Simulation summary

Crystal; Symmetry; Method; Result
tetragonal ZrRu2Zn; P4/mmm; HSE06; "volume of the unit cell 60.44 Å³; number of formula units Z 1"
cubic Fr2BaSrF6; Fm-3m; MS1; "volume of the unit cell 977.8 Å³; number of formula units Z 4"
orthorhombic Au2SiP2; Cmcm; PET-OMAD-S (machine-learned potential); "volume of the unit cell 381.0 Å³; number of formula units Z 4"
CoRu2Cu; P4/mmm; PET-OMat-S (machine-learned potential); "volume of the unit cell 50.47 Å³; number of formula units Z 1"
monoclinic Ag2SiS3; P2_1/c; HSE06; "volume of the unit cell 531.4 Å³; number of atoms in the cell 24"
orthorhombic Tl2Cr3O12; Pbcn; r²SCAN+U; "volume of the unit cell (68 atoms) 993.5 Å³; volume per atom 14.61 Å³"
Sr3Co2TiO9; C2; r²SCAN+U; volume of the unit cell (30 atoms) 348.3 Å³
hexagonal ThAuSn; P6_3mc; r²SCAN+rVV10; volume of the unit cell (Z = 2) 148.8 Å³
tetragonal CrCoNi2S4; P-42m; PET-OMat-S (machine-learned potential); "volume of the unit cell 139.1 Å³; number of formula units Z 1; volume per atom 17.38 Å³"
tetragonal Ge2TeSe; P4/mmm; r²SCAN+rVV10; "volume of the unit cell 96.93 Å³; number of formula units Z 1"
monoclinic Y2H2SeS3; Pm; rVV10; "volume of the unit cell 177.6 Å³; number of formula units Z 1"
In; I4/mmm; r2SCAN; "volume of the unit cell 52.58 Å³; number of atoms in the cell 2; volume per atom 26.29 Å³"